- cubic Cs2PtCl6 [Fm-3m]: r²SCAN volume of the unit cell (Z = 4) 1105 Å³, volume per atom 30.69 Å³
- tetragonal CaAgAsO4 [I-4]: MACE-MPA-0 (machine-learned potential) volume of the unit cell (14 atoms) 266.1 Å³, volume per atom 19.00 Å³
- orthorhombic LuTa2C3 [Immm]: r²SCAN volume of the unit cell (12 atoms) 142.6 Å³, volume per atom 11.88 Å³
- WIr2Cu [I4/mmm]: PBEsol volume of the unit cell 110.5 Å³, number of atoms in the cell 8
- monoclinic NaLiNpS3 [P2_1/m]: r²SCAN volume of the unit cell 262.6 Å³, number of atoms in the cell 12, volume per atom 21.88 Å³
- monoclinic Ga2Ge2O7 [P2_1/c]: r²SCAN volume of the unit cell (Z = 2) 264.2 Å³, volume per atom 12.01 Å³
- TaNb3O8 [Pmmm]: PBEsol volume of the unit cell 140.0 Å³, number of atoms in the cell 12
- B20 CrSi: MS1 volume of the unit cell 94.74 Å³, number of atoms in the cell 8, volume per atom 11.84 Å³
- Ti2SnC MAX phase: rev-vdW-DF2 volume of the unit cell (8 atoms) 118.3 Å³
- LaCuO3 [Pm-3m]: r²SCAN volume of the unit cell 56.65 Å³, number of formula units Z 1, volume per atom 11.33 Å³
- Zr3TiSe8 [Pmm2]: PBE+D3(BJ) volume of the unit cell 299.4 Å³, number of formula units Z 1, volume per atom 24.95 Å³
- monoclinic Ag2TiTe3 [C2/m]: r²SCAN+rVV10 volume of the unit cell (Z = 4) 596.6 Å³
- orthorhombic BiSeI [Pnma]: r²SCAN+rVV10 volume of the unit cell 396.4 Å³, number of atoms in the cell 12
- rhombohedral Ti3V2 [R-3m]: r²SCAN volume of the unit cell (hexagonal axes) 234.1 Å³, number of formula units Z 3, volume per atom 15.61 Å³
- monoclinic Hf2MoO6 [C2/m]: PBEsol volume of the unit cell (18 atoms) 196.3 Å³
- Cr3CuC [Pm-3m]: MACE-MPA-0 (machine-learned potential) volume of the unit cell 56.13 Å³, number of formula units Z 1, volume per atom 11.23 Å³
- monoclinic KLiMgTe2 [P2/m]: r²SCAN volume of the unit cell (Z = 2) 315.5 Å³, volume per atom 31.55 Å³
- tetragonal RbCdSb [P4/nmm]: r²SCAN+rVV10 volume of the unit cell (6 atoms) 201.2 Å³
- rhombohedral GaAlAsBi [R3m]: PBE volume of the unit cell (hexagonal axes) 341.5 Å³, number of formula units Z 3
- rhombohedral Ti2InS [R3m]: r²SCAN volume of the unit cell (hexagonal axes) 212.2 Å³, number of atoms in the cell 12
- triclinic AsSI [P-1]: LDA (remark: doubtful) volume of the unit cell (Z = 2) 159.6 Å³
- arsenopyrite-type FeSbS: PBEsol volume of the unit cell (12 atoms) 191.6 Å³, volume per atom 15.97 Å³
- hexagonal TaZn3 [P-6m2]: MACE-MPA-0 (machine-learned potential) volume of the unit cell 63.03 Å³, number of atoms in the cell 4
- tetragonal NaGaSe2 [I-42d]: r²SCAN volume of the unit cell (16 atoms) 422.6 Å³
- monoclinic PtNi3 [C2/m]: SevenNet-0 (machine-learned potential) volume of the unit cell (16 atoms) 195.5 Å³
- trigonal Pt2MnSe3 [P-3m1]: LDA volume of the unit cell (Z = 2) 222.1 Å³, volume per atom 18.51 Å³
- tetragonal Y5BiTe4 [I4/mmm]: r²SCAN+rVV10 volume of the unit cell 587.4 Å³, number of formula units Z 2
- rhombohedral BaSnO3 [R-3]: r²SCAN volume of the unit cell (hexagonal axes, Z = 6) 486.6 Å³
- CF3I [Cmce]: LDA volume of the unit cell (40 atoms) 719.7 Å³
- rhombohedral Ca4RuO6 [R-3c]: PBEsol volume of the unit cell (hexagonal axes) 823.6 Å³, number of atoms in the cell 66, volume per atom 12.48 Å³
- tetragonal BaCaCo2O5 [P4/mmm]: r²SCAN volume of the unit cell (9 atoms) 110.8 Å³
- triclinic Na2LiInBr2Cl4 [P1]: MACE-MPA-0 (machine-learned potential) volume of the unit cell 278.1 Å³, number of atoms in the cell 10